Calculated properties

Mo₁₃NiS₂₆ (space group No. 146) was studied in HSE06+D3, where its ρ equals 5.36 g/cm³ and its energy relative to the most stable decomposition products equals 15 meV per atom.

Within r2SCAN meta-GGA, O₃PbZr (space group No. 99) is found to have a ρ of 7.86 g/cm³. As measured, O3PbZr (Pbam) has a density of 8.3 g/cm³.

Fr2U3Se8 (space group C2/m) was studied in r2SCAN+rVV10, where its ρ equals 5.90 g/cm³ and its formation energy E_f calculated with spin–orbit coupling (SOC) equals -1.425 eV atom⁻¹.

AcN (space group No. 225) was studied in r2SCAN meta-GGA, where its ρ equals 9.44 g/cm³, its cohesive energy equals 5.44 eV atom⁻¹ and its electronic density of states at the Fermi level N(EF) equals 0.033 per eV per atom.

Within r2SCAN meta-GGA, HfN₂ (space group No. 205) is found to have a ρ of 10.26 g/cm³ and a cohesive energy of 6.26 eV atom⁻¹.

amorphous Sn56In44 oxide was studied in r2SCAN+rVV10 (remark: a learned potential made the glass), where its mass density equals 6.724 g/cm³, its Young's modulus equals 127.335 GPa, its mean cationic coordination number ⟨CN⟩ equals 5.849, its mean bond length equals 2.112 Å and its energy of formation equals -1.772 eV atom⁻¹.

Within r2SCAN+rVV10, IrO₅Ru (space group No. 129) is found to have a ρ of 6.82 g/cm³, an energy relative to the most stable decomposition products of 313 meV per atom, a cohesive energy of 4.74 eV atom⁻¹ and an electronic density of states at the Fermi level N(EF) of 0.24 per eV per atom.

AsP₃Y₅ (space group No. 8) was studied in r2SCAN meta-GGA, where its ρ equals 4.47 g/cm³, its energy relative to the most stable decomposition products equals 24 meV per atom, its cohesive energy equals 5.37 eV atom⁻¹ and its electronic density of states at the Fermi level N(EF) equals 0.26 per eV per atom.

amorphous Al90Si10 oxynitride with 27% N was studied in r2SCAN+rVV10 (remark: a learned potential made the glass), where its mass density equals 3.08 g/cm³.

Within r2SCAN+rVV10, a-Al₀.₈₁Ta₀.₁₄Nb₀.₀₅O₁.₆₉ (remark: a learned potential made the glass) is found to have a mass density of 4.337 g/cm³, a Young's modulus of 143.756 GPa, a mean cationic coordination number ⟨CN⟩ of 4.793, a mean bond length of 1.847 Å and an energy of formation of -3.171 eV atom⁻¹.

Within r2SCAN+rVV10, AuCeKS₃ (space group No. 63) is found to have a ρ of 5.33 g/cm³, an energy relative to the most stable decomposition products of 17 meV per atom and a cohesive energy of 4.51 eV atom⁻¹.

Within HSE06 hybrid DFT, Cd₂HgSe₃ (space group No. 9) is found to have a ρ of 6.287 g/cm³, a mean NN distance of 2.662 Å, an a of 7.538 Å, a b lattice parameter of 13.06 Å, a unit-cell edge length c of 7.542 Å and a lattice angle β of the conventional cell of 109.5 degrees.

amorphous Si60B32Al8 oxynitride with 50% N was studied in r2SCAN+rVV10 (remark: a learned potential made the glass), where its mass density equals 2.504 g/cm³, its Young's modulus equals 133.891 GPa, its mean cationic coordination number ⟨CN⟩ equals 3.642, its mean bond length equals 1.632 Å and its energy of formation equals -1.844 eV atom⁻¹.

Within r2SCAN meta-GGA, Cu₃GaO₆ (space group No. 146) is found to have a ρ of 6.24 g/cm³, an energy relative to the most stable decomposition products of 74 meV per atom and a cohesive energy of 4.07 eV atom⁻¹.

Within r2SCAN meta-GGA, CHf₃KN₄Y (space group No. 160) is found to have a ρ of 8.82 g/cm³, an energy relative to the most stable decomposition products of 48 meV per atom and a cohesive energy of 6.63 eV atom⁻¹.

Within r2SCAN meta-GGA, InZr4N5 (space group R-3m) is found to have a ρ of 6.69 g/cm³, an energy relative to the most stable decomposition products of 69 meV per atom, a cohesive energy of 6.50 eV atom⁻¹ and an electronic density of states at the Fermi level N(EF) of 0.18 per eV per atom.

Within r2SCAN meta-GGA, Mo₅Ru₂ (space group No. 12) is found to have a ρ of 10.65 g/cm³, a mean NN distance of 2.655 Å, an a of 12.34 Å, a b lattice parameter of 2.750 Å, a unit-cell edge length c of 6.824 Å and a lattice angle β of the conventional cell of 113.4 degrees.

Within r2SCAN+rVV10, KRh₂Sb₂ (space group No. 62) is found to have a ρ of 6.91 g/cm³, an energy relative to the most stable decomposition products of 122 meV per atom, a cohesive energy of 4.04 eV atom⁻¹ and an electronic density of states at the Fermi level N(EF) of 0.47 per eV per atom.

CaO₈Re₂ (space group No. 198) was studied in r2SCAN meta-GGA, where its ρ equals 4.02 g/cm³, its energy relative to the most stable decomposition products equals 6 meV per atom and its cohesive energy equals 5.78 eV atom⁻¹. Experimentally, CaO8Re2 (phase not stated) has a density of 4.94 g/cm³.

Co₃GeSr₂ (space group No. 166) was studied in DFT (PBEsol), where its ρ equals 6.972 g/cm³, its mean NN distance equals 2.718 Å, its a equals 5.321 Å, its unit-cell edge length c equals 12.37 Å and its average nearest-neighbor distance at the 12-coordinate Co site equals 2.841 Å.

Na₄P₄O₁₂·4H₂O (space group No. 2) was studied in r2SCAN+rVV10, where its ρ equals 2.24 g/cm³, its energy relative to the most stable decomposition products equals 37 meV per atom and its cohesive energy equals 4.51 eV atom⁻¹. As measured, NaH2PO4 (P21/c) has a density of 2.36 g/cm³.

amorphous Cu51La49 was studied in r2SCAN meta-GGA (remark: a learned potential made the glass), where its mass density equals 6.87 g/cm³.

F₄Sn (space group No. 139) was studied in optB86b-vdW, where its ρ equals 4.83 g/cm³ and its energy relative to the most stable decomposition products equals -449 meV per atom. In the lab, F4Sn (I4/mmm) shows a density of 4.78 g/cm³ (tetragonal, 298 K).

Y4MnRe5Ni2Si8 (space group I-42m) was studied in r2SCAN meta-GGA, where its ρ equals 8.499 g/cm³, its mean NN distance equals 2.537 Å, its a equals 5.663 Å, its unit-cell edge length c equals 20.52 Å, its Mn–neighbour distance averaged over the 4 closest atoms equals 2.442 Å and its Re–neighbour distance averaged over the 4 closest atoms equals 2.415 Å.

GeNbPt (space group No. 62) was studied in r2SCAN meta-GGA, where its ρ equals 12.45 g/cm³, its energy relative to the most stable decomposition products equals -9 meV per atom, its cohesive energy equals 5.91 eV atom⁻¹ and its electronic density of states at the Fermi level N(EF) equals 0.53 per eV per atom.

Within r2SCAN+rVV10, a-S₀.₇₁Si₀.₁₃In₀.₁As₀.₀₆ (remark: a learned potential made the glass) is found to have a mass density of 2.65 g/cm³.

Within r2SCAN+D3(BJ), Hf₂S₆Zr (space group No. 162) is found to have a ρ of 5.287 g/cm³, a mean NN distance of 2.538 Å, an a of 6.298 Å, a unit-cell edge length c of 5.856 Å, a Hf–neighbour distance averaged over the 6 closest atoms of 2.535 Å and a Zr–neighbour distance averaged over the 6 closest atoms of 2.561 Å.

LaZnAl3 (space group I4mm) was studied in r2SCAN meta-GGA, where its ρ equals 4.67 g/cm³, its energy relative to the most stable decomposition products equals -17 meV per atom, its cohesive energy equals 3.71 eV atom⁻¹ and its electronic density of states at the Fermi level N(EF) equals 0.27 per eV per atom.

K₂PdS₂ (space group No. 71) was studied in r2SCAN+rVV10, where its ρ equals 3.49 g/cm³, its energy relative to the most stable decomposition products equals -82 meV per atom and its cohesive energy equals 3.57 eV atom⁻¹.

EuSnSeTe (space group R-3m) was studied in DFT (PBEsol), where its ρ equals 6.684 g/cm³, its mean NN distance equals 3.057 Å, its a equals 4.382 Å and its average nearest-neighbor distance at the 6-coordinate Eu site equals 3.095 Å.

a-Si₀.₆₁Ge₀.₃₉Ox was studied in r2SCAN+rVV10 (remark: a learned potential made the glass), where its mass density equals 2.802 g/cm³, its Young's modulus equals 54.7 GPa, its mean cationic coordination number ⟨CN⟩ equals 4.01, its mean bond length equals 1.670 Å and its energy of formation equals -2.47 eV atom⁻¹.

Ag₂MoNi₄Ti (space group No. 115) was studied in r2SCAN meta-GGA, where its ρ equals 9.134 g/cm³, its mean NN distance equals 2.614 Å, its a equals 3.696 Å, its unit-cell edge length c equals 7.909 Å and its average nearest-neighbor distance at the 12-coordinate Ni site equals 2.676 Å.